Calculated properties

[HSE06] monoclinic Ba4Pb4Ti3Nb4O24 in Cm: volume of the conventional unit cell = 1061 Å³, number of atoms in the cell = 78, volume per atom = 13.60 Å³
[PET-MAD-S 1.6 (machine-learned potential)] RbIBrCl in R3m: volume of the conventional unit cell (hexagonal axes, 12 atoms) = 434.1 Å³, volume per atom = 36.18 Å³
[PBE] tetragonal Pd2Co3 in I4/mmm: volume of the conventional unit cell = 127.7 Å³, number of atoms in the cell = 10
[MS2] cubic elemental silver (Ag) in Im-3m: volume of the conventional unit cell = 33.83 Å³, number of atoms in the cell = 2, volume per atom = 16.91 Å³
[r²SCAN] orthorhombic Ag4Al2Si3O10 in Pmm2: volume of the conventional unit cell = 328.3 Å³, number of formula units Z = 1
[r²SCAN] monoclinic Co3Pt2Cu in C2/m: volume of the conventional unit cell = 152.2 Å³, number of formula units Z = 2
[HSE06] rhombohedral AuGa4Sb in R-3m: volume of the conventional unit cell (hexagonal axes, 18 atoms) = 401.9 Å³
[PBEsol] rhombohedral ordered Ta1.5Nb1.5Pt in R32: volume of the conventional unit cell (hexagonal axes) = 405.9 Å³, number of atoms in the cell = 24
[r²SCAN] monoclinic Nb2NiBi in P2_1/m: volume of the conventional unit cell = 146.4 Å³, number of atoms in the cell = 8, volume per atom = 18.30 Å³
[PBEsol] orthorhombic HfTi2Fe in Immm: volume of the conventional unit cell (Z = 2) = 125.2 Å³
[r2SCAN+rVV10] orthorhombic Cu2MgSiSe4 in Pmn2_1: volume of the conventional unit cell = 347.0 Å³, number of atoms in the cell = 16
[r²SCAN] orthorhombic PtPbSe in Pca2_1: volume of the conventional unit cell (12 atoms) = 266.1 Å³
[r²SCAN] rhombohedral Ti4C in R-3m: volume of the conventional unit cell (hexagonal axes) = 226.2 Å³, number of atoms in the cell = 15
[PBEsol] orthorhombic K5Na3O4 in Imm2: volume of the conventional unit cell = 519.2 Å³, number of formula units Z = 2, volume per atom = 21.63 Å³
[PBEsol] orthorhombic TaAlB4 in Pmmm: volume of the conventional unit cell = 52.29 Å³, number of formula units Z = 1, volume per atom = 8.715 Å³
[r²SCAN] orthorhombic Pb3HfSn2S9 in Cmmm: volume of the conventional unit cell = 755.2 Å³, number of atoms in the cell = 30
[r²SCAN] orthorhombic In3Tl2AlSb6 in C222: volume of the conventional unit cell (24 atoms) = 836.9 Å³, volume per atom = 34.87 Å³
[r²SCAN] Zr2IrZn6 in P-3m1: volume of the conventional unit cell = 142.2 Å³, number of formula units Z = 1
[HSE06] trigonal TiMoN2 in P312: volume of the conventional unit cell = 115.1 Å³, number of formula units Z = 3, volume per atom = 9.593 Å³
[r2SCAN+rVV10] rhombohedral aluminum trichloride (AlCl3) in R-3: volume of the conventional unit cell (hexagonal axes, 24 atoms) = 528.3 Å³
[r2SCAN+U] orthorhombic iron dioxide (FeO2) in Pca2_1: volume of the conventional unit cell (Z = 4) = 110.5 Å³
[EAM (force field)] orthorhombic niobium metal (Nb) in Fddd: volume of the conventional unit cell (8 atoms) = 146.5 Å³
[r²SCAN] Ti2PdPt in P4/mmm: volume of the conventional unit cell = 61.64 Å³, number of atoms in the cell = 4
[r²SCAN] rhombohedral Ba2CoGa in R3m: volume of the conventional unit cell (hexagonal axes, 12 atoms) = 427.2 Å³